Within HSE06 + SOC, the junction between GaSb and In0.5Ga0.5As0.25Sb0.75 (substrate: GaSb(001)) is found to have a barrier height for electrons going from GaSb to In0.5Ga0.5As0.25Sb0.75 of -0.372 eV, a barrier height for holes going from GaSb to In0.5Ga0.5As0.25Sb0.75 of 0.013 eV, a calculated energy gap of GaSb of 0.589 eV and a calculated energy gap of In0.5Ga0.5As0.25Sb0.75 of 0.230 eV.
Within HSE06 + SOC, the junction between InAsP (P fraction 0.5) and AlGaSb (Al fraction 0.0625) (substrate: Al0.0625Ga0.9375Sb(001)) is found to have a barrier height for electrons going from InAs0.5P0.5 to Al0.0625Ga0.9375Sb of 0.670 eV, a barrier height for holes going from InAs0.5P0.5 to Al0.0625Ga0.9375Sb of -0.636 eV, a calculated energy gap of InAs0.5P0.5 of 0.603 eV and a calculated energy gap of Al0.0625Ga0.9375Sb of 0.637 eV.
Within a dielectric-dependent hybrid + SOC, the junction between SrTiO3 and PbZr0.5Sn0.5O3 (substrate: KTaO3(001)) (remark: this method failed a lab check: barrier for electrons) is found to have a barrier height for electrons going from SrTiO3 to PbZr0.5Sn0.5O3 of 0.089 eV.
Within HSE06 + SOC, Al0.3125Ga0.6875N/Al0.5625Ga0.4375N on GaN(0001) is found to have a barrier height for electrons going from Al0.3125Ga0.6875N to Al0.5625Ga0.4375N of 0.313 eV, a calculated energy gap of Al0.3125Ga0.6875N of 3.795 eV and a calculated energy gap of Al0.5625Ga0.4375N of 4.217 eV.
the junction between InGaAs (In fraction 0.3125) and Al0.75Ga0.25As0.6875Sb0.3125 (substrate: GaAs(001)) was studied in HSE06 + SOC, where its barrier height for electrons going from In0.3125Ga0.6875As to Al0.75Ga0.25As0.6875Sb0.3125 equals 0.490 eV, its barrier height for holes going from In0.3125Ga0.6875As to Al0.75Ga0.25As0.6875Sb0.3125 equals -0.0286 eV, its calculated energy gap of In0.3125Ga0.6875As equals 0.878 eV and its calculated energy gap of Al0.75Ga0.25As0.6875Sb0.3125 equals 1.34 eV.
the junction between InGaSb (In fraction 0.125) and In0.1875Al0.3125Ga0.5As0.375Sb0.625 (substrate: GaSb(001)) was studied in HSE06 + SOC, where its barrier height for electrons going from In0.125Ga0.875Sb to In0.1875Al0.3125Ga0.5As0.375Sb0.625 equals -0.00670 eV, its barrier height for holes going from In0.125Ga0.875Sb to In0.1875Al0.3125Ga0.5As0.375Sb0.625 equals 0.323 eV, its calculated energy gap of In0.125Ga0.875Sb equals 0.453 eV and its calculated energy gap of In0.1875Al0.3125Ga0.5As0.375Sb0.625 equals 0.769 eV.
the junction between AlAsSb (Sb fraction 0.625) and Al0.1875Ga0.8125As0.75Sb0.25 (substrate: InP(001)) was studied in HSE06 + SOC, where its barrier height for electrons going from AlAs0.375Sb0.625 to Al0.1875Ga0.8125As0.75Sb0.25 equals -0.427 eV, its barrier height for holes going from AlAs0.375Sb0.625 to Al0.1875Ga0.8125As0.75Sb0.25 equals -0.115 eV, its calculated energy gap of AlAs0.375Sb0.625 equals 1.414 eV and its calculated energy gap of Al0.1875Ga0.8125As0.75Sb0.25 equals 0.872 eV.
Within HSE06 + SOC, AlP0.625Sb0.375/Ge0.875Sn0.125 on Ge0.90625Sn0.09375(110) (remark: this method failed a lab check: barrier for electrons) is found to have a barrier height for electrons going from AlP0.625Sb0.375 to Ge0.875Sn0.125 of -0.115 eV.
Within a dielectric-dependent hybrid + SOC, the junction between β-(Al0.25Ga0.75)2O3 and β-(Al0.75In0.25)2O3 (substrate: β-(Al0.25Ga0.75)2O3(−201)) is found to have a barrier height for electrons going from β-(Al0.25Ga0.75)2O3 to β-(Al0.75In0.25)2O3 of 0.575 eV, a calculated energy gap of β-(Al0.25Ga0.75)2O3 of 5.55 eV and a calculated energy gap of β-(Al0.75In0.25)2O3 of 6.10 eV.
Al0.5625Ga0.4375P/AlAs0.5P0.5 on GaP(001) was studied in HSE06 + SOC, where its barrier height for electrons going from Al0.5625Ga0.4375P to AlAs0.5P0.5 equals -0.218 eV, its barrier height for holes going from Al0.5625Ga0.4375P to AlAs0.5P0.5 equals -0.141 eV, its calculated energy gap of Al0.5625Ga0.4375P equals 2.211 eV and its calculated energy gap of AlAs0.5P0.5 equals 1.852 eV.
Within HSE06 + SOC, AlAs0.4375Sb0.5625/GaAs0.5625Sb0.4375 on InP(001) is found to have a barrier height for electrons going from AlAs0.4375Sb0.5625 to GaAs0.5625Sb0.4375 of -0.432 eV, a barrier height for holes going from AlAs0.4375Sb0.5625 to GaAs0.5625Sb0.4375 of -0.357 eV, a calculated energy gap of AlAs0.4375Sb0.5625 of 1.480 eV and a calculated energy gap of GaAs0.5625Sb0.4375 of 0.690 eV.
Within a dielectric-dependent hybrid + SOC, the junction between KNbO3 and KTaO3 (substrate: KTaO3(001)) (remark: this method failed a lab check: barrier for electrons) is found to have a barrier height for electrons going from KNbO3 to KTaO3 of 0.663 eV.
Within HSE06 + SOC, the junction between InAlN (In fraction 0.0625) and AlGaN (Al fraction 0.3125) (substrate: AlN(0001)) is found to have a barrier height for electrons going from In0.0625Al0.9375N to Al0.3125Ga0.6875N of -0.583 eV, a calculated energy gap of In0.0625Al0.9375N of 4.974 eV and a calculated energy gap of Al0.3125Ga0.6875N of 3.965 eV.
Within HSE06 + SOC, the junction between HgMgS (Hg fraction 0.0625) and SiGe (Ge fraction 0.90625) (substrate: Ge(110)) (remark: this method failed a lab check: barrier for electrons) is found to have a barrier height for electrons going from Hg0.0625Mg0.9375S to Si0.09375Ge0.90625 of -0.126 eV.
the junction between CdMgTe (Cd fraction 0.625) and MgTe (substrate: CdTe(001)) was studied in HSE06 + SOC, where its barrier height for electrons going from Cd0.625Mg0.375Te to MgTe equals 0.671 eV, its barrier height for holes going from Cd0.625Mg0.375Te to MgTe equals 0.432 eV, its calculated energy gap of Cd0.625Mg0.375Te equals 1.831 eV and its calculated energy gap of MgTe equals 2.935 eV.
the junction between AlPSb (Sb fraction 0.875) and GaAsSb (Sb fraction 0.5) (substrate: InP(001)) was studied in HSE06 + SOC, where its barrier height for electrons going from AlP0.125Sb0.875 to GaAs0.5Sb0.5 equals -0.326 eV, its barrier height for holes going from AlP0.125Sb0.875 to GaAs0.5Sb0.5 equals -0.0960 eV, its calculated energy gap of AlP0.125Sb0.875 equals 1.16 eV and its calculated energy gap of GaAs0.5Sb0.5 equals 0.741 eV.